Computed values

aluminum thiophosphate (space group I222, no. 23) | HSE | calculated E_gap: 3.5 eV
ScRh3H3 (space group R3m, no. 160) | r²SCAN (remark: the magnetic order is undecided) | net spin moment: 0.1 μB per atom
HfTeSe (space group P3m1, no. 156) | HSE | calculated E_gap: 0.4 eV
LuScRu2 (space group Fm-3m, no. 225) | PBEsol with the coupling to phonons | Sommerfeld constant γ: 11.25 mJ/(mol K²)
YNiGe3 (space group Cmmm, no. 65) | r²SCAN | elastic shear modulus: 68.7 GPa | Young's modulus E: 170 GPa
CaPd2P2 (space group Fmmm, no. 69) | AM05 | calculated E_gap: 0.0 eV; vs measured: CaPd2P2 (ThCr2Si2 type, I4/mmm): band gap 0 eV (a metal, no gap)
CABB double perovskite, under 1.5 GPa | MS2 | volume: 34 Å^3/atom
Sb4SeS5 (space group Cm, no. 8), two-dimensional (2D) nanosheet, thickness 1 layer | PET-OMAD-S+D3(BJ) (machine-learned potential) | cleavage energy: 0.6 J/m2
SbBO3 (space group Cc) | r²SCAN | ion-clamped dielectric constant: 3.16 | frequency of the lowest Γ-point optical mode: 66 1/cm | frequency of the highest optical mode at the Γ point (LO–TO splitting included): 1379 1/cm
rubidium azide (space group P4/mmm, no. 123), under 12 GPa | r²SCAN | electron effective mass m*: 0.57 m₀
HfGeO4 (space group I41/a) | GGA-PBEsol (remark: without LO-TO splitting) | highest Γ-point phonon frequency: 773 1/cm
Mn5Ge3 (space group P6_3/mcm, no. 193) | r²SCAN | density: 7.31 g/cm^3 | formation energy ΔE_cp relative to the most competing phases: -35 meV/atom | cohesive energy: 3.67 eV atom⁻¹ | total density of states (TDOS) at E_F: 0.41 per eV per atom
LuCuTeSe (space group P3m1, no. 156) | HSE | calculated direct gap E_g^dir: 1.56 eV
Ta (space group Im-3m), +0.5% biaxial strain in the (001) plane | r²SCAN | electrical resistivity at 300 K: 15 μΩ cm; vs measured: unstrained Ta (bcc, Im-3m): resistivity 12.5 μΩ cm (293 K)
TiAgAl2 (space group P-6m2, no. 187) | GGA-PBEsol | unit cell dimension a: 2.887 Å | cell length c: 8.902 Å | density: 5.418 g/cm^3 | average nearest-neighbour interatomic distance: 2.776 Å
GaBNP (space group P3m1, no. 156) | GGA-PBE | volume: 12 Å^3/atom
YOs4Sb12 (space group Im-3) | r²SCAN | density: 9.37 g/cm^3 | formation energy ΔE_cp relative to the most competing phases: 35 meV/atom | cohesive energy: 4.12 eV atom⁻¹ | total density of states (TDOS) at E_F: 0.61 per eV per atom
Sr2BeSi3 (space group P3m1) | r²SCAN | volume: 22 Å^3/atom
Rb2TlPb3F9 (space group Amm2, no. 38) | r²SCAN | volume: 22 Å^3/atom
HfCo3Si2 (space group P6/mmm, no. 191) | GGA-PBE | density: 8.94 g/cm^3 | formation energy ΔE_cp relative to the most competing phases: 27 meV/atom | cohesive energy: 5.76 eV atom⁻¹ | total density of states (TDOS) at E_F: 0.49 per eV per atom
CaPbTi2O6 (space group Pmm2, no. 25) | SevenNet-l3i5 (machine-learned potential) | ΔH_f: -2.7 eV atom⁻¹
Li2SiAs2 (space group P2_12_12_1, no. 19) | r2SCAN+rVV10 | density: 3.36 g/cm^3 | formation energy ΔE_cp relative to the most competing phases: -8 meV/atom | cohesive energy: 3.37 eV atom⁻¹
titanium(III) oxyfluoride (space group P4/mmm, no. 123), double counting: following, kelvin: 600 | PBEsol+DMFT at 600 K, paramagnetic | band gap of the paramagnetic state from DMFT: 0.0 eV | DMFT mass enhancement 1/Z: 1.6 | linear specific-heat coefficient γ (DMFT, per f.u.): 6.6 mJ/(mol K²) | largest long-time local moment (z component, paramagnetic DMFT): 0.3 Bohr magnetons | largest DMFT instantaneous on-site magnetic moment (z component): 1.30 Bohr magnetons
AuAgCd2 (space group Fm-3m, no. 225) | vdW-DF-cx | K_0: 111 GPa